Compound & Symmetry & Case & Method & Remark & Result \\
\hline
SrCuAuGe$_2$ & I-4m2, no. 119 & - & DFT-r2SCAN & - & distance to the convex hull 17 meV/atom; E$_{coh}$ per atom 3.82 eV atom⁻¹; density of states at the Fermi energy 0.29 per eV per atom; bare Sommerfeld coefficient 3.45 mJ/(mol K²); ρ$_{calc}$ 8.20 g/cc; E$_{form}$ (SOC) -0.459 eV atom⁻¹ \\
K$_4$CdAs$_2$ & R-3m, no. 166 & - & DFT-PBEsol & - & absolute entropy at 298.15 K 326.27 J/(mol K) \\
Sc2NiPtSb2 & P-4m2 & - & DFT-PBEsol & - & average linear thermal expansion coefficient at 300 K 9.222 10⁻⁶/K; macroscopic Grüneisen parameter at 300 K 1.674; isobaric heat capacity at 300 K 142.56 J/(mol K); absolute entropy at 298.15 K 194.16 J/(mol K) \\
SrCaO$_2$ & R-3m, no. 166 & - & DFT-PBEsol & - & isobaric heat capacity at 300 K 89.08 J/(mol K); absolute entropy at 298.15 K 95.24 J/(mol K); long-wavelength refractive index n$_∞$ averaged over polarisation directions 1.973; double refraction (n$_e$ − n$_o$) 0.002 \\
ScZr2Co & P4mm & - & DFT-r2SCAN & - & distance to the convex hull 46 meV/atom; E$_{coh}$ per atom 5.17 eV atom⁻¹; density of states at the Fermi energy 0.74 per eV per atom; bare Sommerfeld coefficient 7.00 mJ/(mol K²); ρ$_{calc}$ 5.92 g/cc \\
PtSnS$_4$ & P2/m, no. 10 & - & r2SCAN+rVV10 & - & constant-volume heat capacity at 50 K 25.8 J/(mol K); constant-volume heat capacity at 100 K 66.6 J/(mol K); constant-volume heat capacity at 200 K 115.8 J/(mol K); constant-volume heat capacity at 298 K 132.6 J/(mol K); constant-volume heat capacity at 600 K 145.2 J/(mol K); constant-volume heat capacity at 1000 K 148.2 J/(mol K) \\
Ti$_2$C & Fd-3m, no. 227 & - & r2SCAN, harmonic, at constant volume & - & isochoric heat capacity at 298 K from r2SCAN harmonic lattice dynamics 56.1 J/(mol K) \\
LaZn$_2$Al$_2$ & I4/mmm, no. 139 & - & DFT-r2SCAN & - & distance to the convex hull 53 meV/atom; E$_{coh}$ per atom 3.26 eV atom⁻¹; density of states at the Fermi energy 0.29 per eV per atom; bare Sommerfeld coefficient 3.40 mJ/(mol K²); ρ$_{calc}$ 5.34 g/cc \\
NbWS3Se & P21/m & sheet, 2 layers & PBEsol+DMFT & - & Sommerfeld coefficient 5.988 mJ/(mol K²) \\
SrRhIrSn$_2$ & P4/nmm, no. 129 & - & DFT-r2SCAN & - & distance to the convex hull 0.0 meV/atom; E$_{coh}$ per atom 4.79 eV atom⁻¹; density of states at the Fermi energy 0.47 per eV per atom; bare Sommerfeld coefficient 5.55 mJ/(mol K²); ρ$_{calc}$ 9.25 g/cc; E$_{form}$ (SOC) -0.609 eV atom⁻¹ \\
Ca$_2$Mg(CO$_3$)$_3$ & P31c, no. 159 & - & DFT-r2SCAN & - & constant-volume heat capacity at 50 K 36 J/(mol K); constant-volume heat capacity at 100 K 105 J/(mol K); constant-volume heat capacity at 200 K 188 J/(mol K); constant-volume heat capacity at 298 K 232 J/(mol K); constant-volume heat capacity at 600 K 309 J/(mol K); constant-volume heat capacity at 1000 K 345 J/(mol K) \\
In$_2$TeSe$_4$ & I4/m, no. 87 & - & r2SCAN, harmonic & - & r2SCAN ratio of the top to the bottom of the first phonon gap (1 if gapless) 1; zero-point energy E$_{ZP}$ from r2SCAN phonons 23.1 meV/atom; vibrational contribution to the entropy at 298 K using the r²SCAN functional 296.1 J/(mol K) \\
Sm5Ru19P12 & P-62m & - & DFT-r2SCAN & - & distance to the convex hull 0.0 meV/atom; density of states at the Fermi energy 0.44 per eV per atom; bare Sommerfeld coefficient 37.1 mJ/(mol K²); ρ$_{calc}$ 9.37 g/cc \\
Cu$_2$HgIn$_2$S$_5$ & Cm, no. 8 & - & DFT-r2SCAN & - & vibrational entropy S$_{vib}$ at T = 50 K 63 J/(mol K); vibrational entropy S$_{vib}$ at T = 100 K 142 J/(mol K); vibrational entropy S$_{vib}$ at T = 200 K 269 J/(mol K); vibrational entropy S$_{vib}$ at T = 298 K 357 J/(mol K); vibrational entropy S$_{vib}$ at T = 600 K 524 J/(mol K); vibrational entropy S$_{vib}$ at T = 1000 K 650 J/(mol K) \\
CaLaCu2 & P21/m & - & DFT-r2SCAN & - & distance to the convex hull 4 meV/atom; E$_{coh}$ per atom 3.59 eV atom⁻¹; density of states at the Fermi energy 0.63 per eV per atom; bare Sommerfeld coefficient 5.96 mJ/(mol K²); ρ$_{calc}$ 5.20 g/cc \\
Zr$_3$IrAu$_2$Al$_3$ & P-62m, no. 189 & - & DFT-r2SCAN & - & distance to the convex hull 0.0 meV/atom; E$_{coh}$ per atom 5.51 eV atom⁻¹; density of states at the Fermi energy 0.46 per eV per atom; bare Sommerfeld coefficient 9.81 mJ/(mol K²); ρ$_{calc}$ 9.57 g/cc; E$_{form}$ (SOC) -0.894 eV atom⁻¹ \\
Co$_4$Pt$_5$Cd & P4/mmm, no. 123 & in the Co$_4$Pt$_5$Zn lattice & PBEsol+DMFT & - & Sommerfeld coefficient 141.3 mJ/(mol K²) \\
Co$_2$SbAs & Pmma, no. 51 & - & DFT-r2SCAN & - & distance to the convex hull 126 meV/atom; E$_{coh}$ per atom 3.75 eV atom⁻¹; density of states at the Fermi energy 0.47 per eV per atom; bare Sommerfeld coefficient 4.48 mJ/(mol K²); ρ$_{calc}$ 8.51 g/cc; E$_{form}$ (SOC) -0.032 eV atom⁻¹ \\
Sc5O7 & C2/m & - & DFT-r2SCAN & - & distance to the convex hull 57 meV/atom; E$_{coh}$ per atom 7.03 eV atom⁻¹; density of states at the Fermi energy 0.12 per eV per atom; bare Sommerfeld coefficient 3.4 mJ/(mol K²); ρ$_{calc}$ 4.27 g/cc \\
triclinic RbNbO$_3$ & - & - & DFT-r2SCAN & - & constant-volume heat capacity at 50 K 27.5 J/(mol K); constant-volume heat capacity at 100 K 53.0 J/(mol K); constant-volume heat capacity at 200 K 83.0 J/(mol K); constant-volume heat capacity at 298 K 99.0 J/(mol K); constant-volume heat capacity at 600 K 116.0 J/(mol K); constant-volume heat capacity at 1000 K 121.5 J/(mol K) \\
La$_2$MnVS$_6$ & P2$_1$/c, no. 14 & - & DFT-r2SCAN & - & distance to the convex hull 22 meV/atom; E$_{coh}$ per atom 5.14 eV atom⁻¹; density of states at the Fermi energy 0.07 per eV per atom; bare Sommerfeld coefficient 1.6 mJ/(mol K²); ρ$_{calc}$ 4.55 g/cc \\
RuCoGa2 & Fm-3m & - & PBEsol+DMFT & - & Sommerfeld coefficient 4.008 mJ/(mol K²) \\
CaIr$_2$P & I4$_1$/amd, no. 141 & - & DFT-r2SCAN & - & distance to the convex hull 0.0 meV/atom; E$_{coh}$ per atom 5.81 eV atom⁻¹; density of states at the Fermi energy 0.20 per eV per atom; bare Sommerfeld coefficient 1.92 mJ/(mol K²); ρ$_{calc}$ 10.94 g/cc; E$_{form}$ (SOC) -0.851 eV atom⁻¹ \\
Yb$_2$IrIn$_8$ & P4/mmm, no. 123 & - & DFT-r2SCAN & - & constant-volume heat capacity at 50 K 147 J/(mol K); constant-volume heat capacity at 100 K 229 J/(mol K); constant-volume heat capacity at 200 K 262 J/(mol K); constant-volume heat capacity at 298 K 268 J/(mol K); constant-volume heat capacity at 600 K 273 J/(mol K); constant-volume heat capacity at 1000 K 274 J/(mol K) \\
Sc$_6$CN$_2$ & C2/m, no. 12 & - & DFT-r2SCAN & - & distance to the convex hull 22 meV/atom; E$_{coh}$ per atom 5.75 eV atom⁻¹; density of states at the Fermi energy 0.54 per eV per atom; bare Sommerfeld coefficient 11.43 mJ/(mol K²); ρ$_{calc}$ 3.47 g/cc \\
BaGaSb & P3m1, no. 156 & - & DFT-r2SCAN & - & minimum optical phonon frequency ω$_{min}$ at the Γ point (imaginary modes negative) 94.89 cm⁻¹; average linear thermal expansion coefficient at 300 K 16.02 10⁻⁶/K; macroscopic Grüneisen parameter at 300 K 1.448; isobaric heat capacity at 300 K 74.61 J/(mol K); absolute entropy at 298.15 K 135.03 J/(mol K) \\
LaSc$_2$N$_3$ & P2$_1$/m, no. 11 & - & PET-MAD, harmonic, at constant volume, on a structure that the potential relaxed and DFT didn't & - & constant-volume heat capacity C$_V$ at 298 K (MLIP, harmonic approximation) 118.8 J/(mol K) \\
Ru2Co & P63/mmc & on the lattice of Fe2Co & PBEsol+DMFT & - & Sommerfeld coefficient 17.694 mJ/(mol K²) \\
CaLaNiZn & Amm2, no. 38 & - & DFT-r2SCAN & - & distance to the convex hull 41 meV/atom; E$_{coh}$ per atom 3.27 eV atom⁻¹; density of states at the Fermi energy 0.59 per eV per atom; bare Sommerfeld coefficient 5.60 mJ/(mol K²); ρ$_{calc}$ 5.16 g/cc \\
BaLa$_2$O$_4$ & Pnma, no. 62 & - & r2SCAN, quasi-harmonic to first order, at constant pressure, with the electrons' part, if any & - & heat capacity at constant pressure at 300 K (r2SCAN) 158.2 J/(mol K) \\
amorphous Zr63Si29Hf8 oxide & - & - & r2SCAN+rVV10 & a learned potential made the glass & phonon contribution to the entropy at 300 K 2.08 k_B per atom; vibrational zero-point energy 78.7 meV/atom \\
Sc2TiAl & P4/mmm & - & DFT-r2SCAN & - & distance to the convex hull 59 meV/atom; E$_{coh}$ per atom 4.32 eV atom⁻¹; density of states at the Fermi energy 0.61 per eV per atom; bare Sommerfeld coefficient 5.72 mJ/(mol K²); ρ$_{calc}$ 3.38 g/cc \\